At the r2SCAN level, hexagonal Cd$_{2}$LaZn$_{3}$ (P6/mmm) (in the unit cell of Mg$_{2}$LaZn$_{3}$) shows a mean density of states in a window of roughly ±0.2 eV centred on E$_{F}$ of 0.372 states/eV per atom, a directionally averaged bare plasma frequency of 4.191 eV, an intraband plasma energy for polarisation parallel to the basal plane of 3.869 eV, a Drude plasma energy ħω_p along the c axis of 4.771 eV, an orientation-averaged ρλ product of 18.55 10⁻¹⁶ Ω m² and a basal-plane ρλ of 20.57 10⁻¹⁶ Ω m². According to HSE06, a film, in (110) orientation, of RhPt$_{4}$ (parent-cubic {210} orientation, thickness of about 9 Å, with replacement of the outermost platinum by palladium) has a mean density of states in a window of roughly ±0.2 eV centred on E$_{F}$ of 0.755 states/eV per atom.